First-principles data

r2SCAN+rVV10 run on RbIBrF (space group R3m, No. 160) finished: formation energy relative to the convex hull = 79 meV atom⁻¹, energy of cohesion = 2.66 eV/atom, density = 3.60 g cm⁻³, formation enthalpy with spin-orbit coupling = -1.494 eV/atom
r²SCAN run on GaPd5La2 (space group I4mm, No. 107) finished: V/N = 20.6 Å³ per atom
r²SCAN run on hexagonal La2O3 (space group P-3m1), Se substituting for O (6-fold site), 1 in 18 finished: ΔE_sub = 2.75 eV
r2SCAN with HSE06 band edges run on Zr2Pd/germanium (001) Schottky junction (remark: this method failed its lab check) finished: Schottky barrier Φ_n = 0.41 eV, Schottky barrier Φ_p = 0.24 eV
r²SCAN run on Sn2Zr8C3N3 (space group P-3m1, No. 164) finished: average Bader volume of Zr = 12.9 Å3, average Bader volume of Sn = 27.9 Å3, average Bader volume of C = 14.4 Å3, average Bader volume of N = 12.9 Å3
r²SCAN run on Sn2Hg2Sr (space group C2/m, No. 12) finished: formation energy = -0.40 eV/atom
r2SCAN+rVV10 run on PrHg (110) on top of gallium arsenide (110) finished: smallest cross-interface atomic separation = 2.98 Å, interface dipole potential = -1.19 eV
r2SCAN+rVV10 run on PuNBr (space group P4/nmm, No. 129) finished: modulus of the Pu atomic spin moment with SO coupling = 3.51 μ_B, modulus of the N atomic spin moment with SO coupling = 0.21 μ_B, net spin moment with SOC = 3.84 μB per formula unit
r²SCAN run on MgRh6As4 (space group P-6m2) finished: ε_2^inter(3 eV) = 15, ε_2^inter(5 eV) = 9.5
r²SCAN run on Li3ScAs2 (space group P-3m1) finished: density = 3.740 g cm⁻³, average nearest-neighbor distance = 2.557 Å, cell length a = 4.126 Å, c = 6.494 Å, mean distance d_avg of the 14 nearest atoms from the Sc site = 3.082 Å
r²SCAN run on HfOs/6H-SiC (000-1) Schottky junction finished: interfacial energy γ = 2.63 J/m^2
r2SCANh run on ZrGa6ZnCu16B8S32 (space group I-4, No. 82) finished: theoretical bandgap energy = 1.62 eV